Simulation summary

At the r2SCAN level, LaSiBO5 stillwellite (P31) shows a theoretical minimum direct band gap of 5.23 eV.
According to PET-MAD-S 1.6+D3(BJ) (machine-learned potential), antifluorite lithium sulfide has a Tr(κ_L)/3 at 300 K of 17.63 W/m·K and a Tr(κ_L)/3 at 300 K with zero isotopic mass variance of 18.60 W/m·K.
According to PBEsol, hexagonal Na3P (P63/mmc) (-1% biaxial strain in the (0001) plane) has a cell parameter a of 4.866 Å, a lattice parameter c of 8.770 Å, a volumetric mass density of 1.846 g/cm^3, an average nearest-neighbor distance of 2.852 Å, a shortest Na–X distance (X in the first shell) of 2.809 Å and a maximum first-shell Na–neighbour separation r_max of 3.180 Å. Measurements on unstrained Na3P (Na3As type, P63/mmc) find a = 4.99 Å and a density of 1.74 g/cm³ (298 K).
According to r2SCAN, IrBi2 (Pnnm) has a volumetric mass density of 13.30 g/cm^3, a ΔE vs. competing phases of 22 meV atom⁻¹, a cohesive energy (E_coh) of 3.93 eV/atom and a total DOS at the Fermi energy of 0.39 per eV per atom.
According to PBEsol, Rb4I3F (Pm-3m) has a volumetric mass density of 3.456 g/cm^3, an average nearest-neighbor distance of 3.545 Å, a cell parameter a of 7.089 Å, an average nearest-neighbor distance around I (CN = 6) of 3.545 Å and an average nearest-neighbor distance around F (CN = 6) of 3.545 Å.
According to r2SCAN, Al3P2N (P3m1) has a hole effective mass m_h* harmonically averaged over directions of 0.391 mₑ.
At the r2SCAN+rVV10 level, Ga2Te3 (gallium(III) telluride) (Imm2) shows a m_h* along the heaviest direction of 3.85 mₑ, an energy separation between the highest and second-highest valence bands at the VBM k-point of 1.75 eV, a closest approach in energy of the next band to the lowest conduction band in the vicinity of the CBM of 0.08 eV, a smallest energy separation to the next band among states near the valence band maximum of 0.84 eV and a mean effective mass m* of the heavier charge carrier of 0.60 mₑ. In the lab, Ga2Te3 (α, cubic, F-43m) shows a hole mass of 0.23 m_e.
According to r2SCAN+rVV10, Eu2PBr (R-3m) has a magnetic moment of 3.50 μB/atom.
At the LDA level, Be5Pd (F-43m) shows an incompressibility of 163 GPa.
According to r2SCAN, NiRhAs (P4/nmm) has a phonon-limited resistivity along the most conductive direction at 300 K of 12.26 uOhm cm.
At the r2SCAN level, PtGaAl (P42/mmc) shows a width of the spectral range with hyperbolic behavior of 0.00 eV, a chroma C* of 35, a CIE L* of 93, a CIE a* of -9, a b* of 34 and a lowest plasma energy E_p over electric-field directions of 7.99 eV.
According to r2SCAN+rVV10, BaP (Fm-3m) has a volumetric mass density of 3.96 g/cm^3, a ΔE vs. competing phases of 450 meV atom⁻¹, a cohesive energy (E_coh) of 3.68 eV/atom and a total DOS at the Fermi energy of 1.45 per eV per atom.